AM05 predicts that tetragonal CaHf2Pt3 in #123 has a volume of the unit cell of 115.8 Å³ and a number of formula units Z of 1. BEEF-vdW gives trigonal H2Cd2O3 in #164 a volume of the unit cell (Z = 1) of 86.26 Å³. DFT-PBEsol predicts that monoclinic CuBi2VO6 in #12 has a volume of the unit cell of 244.5 Å³ and a number of formula units Z of 2. PET-OMat-S+D3(BJ) (machine-learned potential) predicts that BaAg2SiSe3S in Cm has a volume of the unit cell (Z = 2) of 396.1 Å³ and a volume per atom of 24.75 Å³. OFR2 predicts that C15b Laves phase MgCu4Sn has a volume of the unit cell of 337.2 Å³ and a number of atoms in the cell of 24. DFT-PBEsol predicts that tetragonal TaMo in #129 has a volume of the unit cell of 65.50 Å³, a number of atoms in the cell of 4 and a volume per atom of 16.38 Å³. DFT-r2SCAN gives orthorhombic TiMn2Pt3Sb3 in #21 a volume of the unit cell of 724.0 Å³, a number of atoms in the cell of 36 and a volume per atom of 20.11 Å³. DFT-PBEsol gives tetragonal InBN2 in #115 a volume of the unit cell of 39.49 Å³ and a number of formula units Z of 1. DFT-HSE06 predicts that tetragonal La4Pd3O8 in #139 has a volume of the unit cell (30 atoms) of 437.7 Å³ and a volume per atom of 14.59 Å³. DFT-PBEsol predicts that hexagonal NaLiSe2 in #194 has a volume of the unit cell of 172.2 Å³ and a number of formula units Z of 2. DFT-r2SCAN predicts that tetragonal BaPdSi3 in #107 has a volume of the unit cell of 199.4 Å³ and a number of atoms in the cell of 10. PET-OMat-S (machine-learned potential) gives tetragonal dimagnesium silicate (Mg2SiO4) in #122 a volume of the unit cell of 325.4 Å³ and a number of atoms in the cell of 28. DFT (LDA) predicts that trigonal CdZn2Se2Te in #156 has a volume of the unit cell (Z = 1) of 150.4 Å³. BEEF-vdW predicts that In5Al3P4Sb4 in R3m has a volume of the unit cell (hexagonal axes) of 1407 Å³ and a number of atoms in the cell of 48. MACE-MPA-0 (machine-learned potential) gives orthorhombic calcium metastannate (CaSnO3) in #63 a volume of the unit cell (Z = 4) of 252.4 Å³. DFT-PBE gives tetragonal Sr2ZrNbO6 in #123 a volume of the unit cell (10 atoms) of 139.7 Å³ and a volume per atom of 13.97 Å³.